DFT results

Compound; Space group; Method; Remark; Result
BiInO₃; R3̄, rhombohedral; r2SCAN+rVV10; -; unit cell volume (hexagonal axes, 30 atoms) 467.1 Å³
K₄AuCuAsP; Cm, monoclinic; r²SCAN; -; "volume of the conventional unit cell 441.6 Å³; number of atoms in the cell 16; volume per atom 27.60 Å³"
Co₂Ni₃Pt₃; Pmmm, orthorhombic; r²SCAN; -; "unit cell volume 101.4 Å³; number of formula units Z 1"
Ba₂Ag₃P₄; Ibam, orthorhombic; r²SCAN; -; "cell volume 827.3 Å³; number of atoms in the cell 36"
SiGe; I4̄m2, tetragonal; PET-OMat-S (machine-learned potential); -; "volume of the unit cell 69.58 Å³; number of formula units Z 2; volume per atom 17.39 Å³"
Fe₂Mn; P3̄m1, trigonal; MEAM (force field); -; "conventional cell volume 35.74 Å³; number of formula units Z 1"
Ba2FeAgO6; Fm-3m; GGA-PBEsol; not the ground state; cell volume V (40 atoms) 512.0 Å³
YPt2Pb2; I4/mmm; GGA-PBE; -; "unit cell volume 250.9 Å³; number of formula units Z 2; volume per atom 25.09 Å³"
Ag₂CdSnSe₃S; Cm, monoclinic; r2SCAN+rVV10; -; "conventional cell volume (16 atoms) 426.2 Å³; volume per atom 26.64 Å³"
Sc₈NiGa₂; C2/m, monoclinic; r²SCAN; -; "volume of the unit cell (Z = 2) 461.6 Å³; volume per atom 20.98 Å³"
MoRuCoSi₃; Pmm2, orthorhombic; r²SCAN; -; unit-cell volume (Z = 1) 87.07 Å³
Y4GaSe3; I4/mmm; r²SCAN; -; "volume of the conventional unit cell 781.8 Å³; number of atoms in the cell 32"